Simulation summary

Crystal & Space group & Functional & Result \\
\hline
IrSi₂ & P3̄m1, #164 & r²SCAN & cell volume (Z = 2) 98.34 Å³ \\
BaSr₄Zn & P4/mmm, #123 & LDA & unit cell volume 234.5 Å³; number of formula units Z 1 \\
BaPdCuAl & R3m, #160 & PET-OMat-S (machine-learned potential) & cell volume V (hexagonal axes) 293.9 Å³; number of atoms in the cell 12; volume per atom 24.49 Å³ \\
ZrTa₂C₃ & Immm, #71 & PBEsol & unit cell volume (Z = 2) 137.7 Å³; volume per atom 11.47 Å³ \\
Rb₂PaOs₃O₁₂ & C2, #5 & r²SCAN & cell volume V (36 atoms) 563.4 Å³ \\
(H₃O)VBr₃ & P6₃, #173 & r2SCAN+U & unit cell volume (16 atoms) 306.1 Å³; volume per atom 19.13 Å³ \\
monoclinic Cs₂CdI₄ & P2₁/m, #11 & PET-MAD-S 1.6+D3(BJ) (machine-learned potential) & unit cell volume 665.3 Å³; number of formula units Z 2 \\
YPt₅ & P6/mmm, #191 & revPBE & cell volume V 111.8 Å³; number of atoms in the cell 6; volume per atom 18.64 Å³ \\
Si₂ON₂ & Cmc2₁, #36 & optB88-vdW & unit cell volume 240.0 Å³; number of formula units Z 4 \\
alpha-AgGaO₂ & - & MS2 & conventional cell volume (hexagonal axes, 12 atoms) 143.5 Å³ \\
WMoN₂ & C2/m, #12 & PBEsol & conventional cell volume (24 atoms) 237.2 Å³ \\
Li₂InGaS₄ & I4̄, #82 & MACE-MPA-0 (machine-learned potential) & unit cell volume 352.0 Å³; number of formula units Z 2 \\
C₃H₆N₄O & P2₁/c, #14 & r2SCAN+rVV10 & cell volume V (Z = 4) 490.0 Å³ \\
Mn₂VO₅ & Pnma, #62 & r²SCAN & unit cell volume (32 atoms) 386.6 Å³ \\
Ag₂AuVSe₄ & P4̄2m, #111 & rSCAN & unit cell volume (Z = 1) 229.7 Å³; volume per atom 28.71 Å³ \\
Ba₂NbSnO₆ & Fm3̄m, #225 & r²SCAN & unit cell volume (Z = 4) 597.8 Å³ \\
In2AsSb & P-4m2 & PBE+D3 & unit cell volume 129.5 Å³; number of formula units Z 1 \\
Sr2ScNbO6 & Pmm2 & PBEsol & unit-cell volume 132.4 Å³; number of formula units Z 1; volume per atom 13.24 Å³ \\
Y₃CuSnS₇ & P6₃, #173 & HSE06 & cell volume (Z = 2) 510.2 Å³ \\
F & Fmmm, #69 & PBEsol+D3 & unit cell volume 122.3 Å³; number of atoms in the cell 8 \\
Na₂CaAl₂SiO₄(PO₄)₂ & Ibca, #73 & r²SCAN & unit cell volume 1598 Å³; number of atoms in the cell 160 \\
BiI₂Br & Pnma, #62 & r2SCAN+D4 & unit cell volume (16 atoms) 663.8 Å³; volume per atom 41.49 Å³ \\
Ta3Mo3Al2C4 & P-3m1 & r²SCAN & volume of the unit cell 153.7 Å³; number of formula units Z 1; volume per atom 12.81 Å³ \\
Rb₂KAgO₂ & Pnnm, #58 & r2SCAN+rVV10 & volume of the unit cell 279.1 Å³; number of atoms in the cell 12 \\
Ba₂SrIn₂As₂P₂ & Cm, #8 & SOGGA & unit-cell volume 499.7 Å³; number of atoms in the cell 18 \\
Na₂RuONCl₅ & Pmn2₁, #31 & r2SCAN+rVV10 & volume of the conventional unit cell 432.4 Å³; number of formula units Z 2; volume per atom 21.62 Å³ \\
BaY₂PdO₅ & P4/mbm, #127 & r²SCAN & conventional cell volume 249.5 Å³; number of atoms in the cell 18 \\
Li₅Sc₄NbRh₄CdSn₅ & I4̄, #82 & r2SCANh & unit cell volume 674.0 Å³; number of formula units Z 2; volume per atom 16.85 Å³ \\
Ti₃Pt₃SnSi₂ & Imm2, #44 & BEEF-vdW & conventional cell volume (18 atoms) 328.0 Å³; volume per atom 18.22 Å³ \\
NaLi(BF₄)₂ & P4̄n2, #118 & r2SCAN0 & unit cell volume 297.6 Å³; number of atoms in the cell 24 \\
Pd2Si & I4/mmm & r²SCAN & volume of the unit cell (Z = 2) 91.86 Å³ \\
CsLi2OsBr8 & P-1 & r2SCAN+rVV10 & volume of the conventional unit cell 352.8 Å³; number of formula units Z 1 \\